First-principles data

At the r2SCAN+rVV10 level, ZnSb₂F₈ (No. 12) shows an average Bader charge of Zn of 1.55 e, an average Bader charge of Sb of 2.27 e and an average Bader charge of F of -0.76 e.
At the r2SCAN level, lutetium orthoaluminate (No. 63) shows an average Bader charge of Lu of 2.26 e, an average Bader charge of Al of 2.56 e and an average Bader charge of O of -1.61 e.
According to r2SCAN, ordered Zr₀.₅Ti₀.₅Cu₂ (No. 123) has an average Bader charge of Zr of 1.32 e, an average Bader charge of Ti of 1.32 e and an average Bader charge of Cu of -0.66 e.
According to r2SCAN, Zr₅Sn (No. 65) has an average Bader charge of Zr of 0.33 e and an average Bader charge of Sn of -1.64 e.
At the r2SCAN+U level, La₂CoSnO₆ (No. 12) shows an average Bader charge of La of 2.15 e, an average Bader charge of Co of 1.41 e, an average Bader charge of Sn of 2.52 e and an average Bader charge of O of -1.37 e.
According to r2SCAN, Ba₆MgAu₂ (No. 71) has an average Bader charge of Ba of 0.81 e, an average Bader charge of Mg of -1.47 e and an average Bader charge of Au of -1.58 e.
At the r2SCAN+U level, Sr₆NiRu₂O₁₂ (No. 12) shows an average Bader charge of Sr of 1.60 e, an average Bader charge of Ni of 1.35 e, an average Bader charge of Ru of 2.08 e and an average Bader charge of O of -1.26 e.
According to r2SCAN, Ni₅Rh₅Ir₂ (No. 12) has an average Bader charge of Ni of 0.22 e, an average Bader charge of Rh of -0.09 e and an average Bader charge of Ir of -0.33 e.